DFT results

Crystal; Symmetry; Method; Result
BaCa2As2; P-3m1; r²SCAN + spin-orbit coupling; "undoped conductivity over relaxation time (a, 900 K) 0.00052 ×10¹⁸ per Ω m s; undoped conductivity over relaxation time (c, 900 K) 0.00033 ×10¹⁸ per Ω m s"
Na6O(AsO4)I; F-43m, cubic; r²SCAN; "mean Bader basin volume (Na) 9.4 Å³; mean Bader basin volume (As) 8.1 Å³; mean Bader basin volume (O) 20.3 Å³; mean Bader basin volume (I) 54.7 Å³"